DFT results

## In2AlGaSe4 (P1, triclinic)
r2SCAN meta-GGA results
formation enthalpy: -0.66 eV atom⁻¹

## La2Ni2SbP (P-6m2, hexagonal)
r2SCAN meta-GGA results
formation enthalpy: -1.07 eV atom⁻¹

## KNaCa2Cl2Br4 (Amm2, orthorhombic)
TM results
formation enthalpy: -2.19 eV atom⁻¹

## LaRu2Sn2B (P4/mmm, tetragonal)
r2SCAN meta-GGA results
formation enthalpy: -0.48 eV atom⁻¹

## corundum-type Ti2O3 (R-3c)
OFR2 results
remark: doubtful: it includes the strain energy of another functional's geometry
formation enthalpy: -3.04 eV atom⁻¹
experiment: formation enthalpy -1520.9 kJ/mol (β, 298 K)

## TaHf2S4Se2 (P3m1, trigonal)
r2SCAN-L results
remark: doubtful: it includes the strain energy of another functional's geometry
formation enthalpy: -1.31 eV atom⁻¹

## FeRh4Ga5 (P4/mmm, tetragonal)
r2SCAN meta-GGA results
formation enthalpy: -0.58 eV atom⁻¹

## SrMg2Au2Ge2 (R-3m, rhombohedral)
r2SCAN meta-GGA results
formation enthalpy: -0.57 eV atom⁻¹

## CBr2OS (P2_1/c, monoclinic)
r2SCAN+D3(BJ) results
formation enthalpy: -0.45 eV atom⁻¹

## TaNb5Sb2 (P-4m2, tetragonal)
r2SCAN meta-GGA results
formation enthalpy: -0.33 eV atom⁻¹

## Nb2SbAu9 (P-3m1, trigonal)
TM results
remark: doubtful: it includes the strain energy of another functional's geometry
formation enthalpy: 0.16 eV atom⁻¹

## tetragonal TlInTe2 (I4/mcm, tetragonal)
r2SCAN meta-GGA results
formation enthalpy: -0.49 eV atom⁻¹

## Ag6Cu3AlIn2 (C2/m)
HSE06 hybrid DFT results
remark: doubtful: it includes the strain energy of another functional's geometry
formation enthalpy: -0.01 eV atom⁻¹

## Ba2Au3Al4Si (P-4m2, tetragonal)
r2SCAN meta-GGA results
formation enthalpy: -0.56 eV atom⁻¹

## MgAl2SiP4 (Pmn2_1, orthorhombic)
HSE06 hybrid DFT results
formation enthalpy: -0.61 eV atom⁻¹

## BaYPt4 (F-43m, cubic)
MACE-MPA-0 (machine-learned potential) results
formation enthalpy: -0.83 eV atom⁻¹

## Mg6Pd5Pt (Cmmm, orthorhombic)
r2SCAN meta-GGA results
formation enthalpy: -0.75 eV atom⁻¹

## Ag2CdSiSe2Te2 (C2, monoclinic)
r2SCAN meta-GGA results
formation enthalpy: -0.32 eV atom⁻¹

## HfTa2Fe3 (P4/mmm, tetragonal)
HSE06 hybrid DFT results
remark: doubtful
formation enthalpy: 0.05 eV atom⁻¹

## CrTa3N6 (P-1, triclinic)
r2SCAN meta-GGA results
formation enthalpy: -1.15 eV atom⁻¹

## Hf4PtCu (P4/mmm, tetragonal)
HSE06 hybrid DFT results
formation enthalpy: -0.47 eV atom⁻¹

## NbWMo2B4 (Amm2, orthorhombic)
r2SCAN meta-GGA results
formation enthalpy: -0.57 eV atom⁻¹

## NaCl-type YbP
revPBE+D3 results
formation enthalpy: -1.27 eV atom⁻¹

## Mn4Se3S (P-43m, cubic)
GAM results
remark: not the ground state
formation enthalpy: -0.64 eV atom⁻¹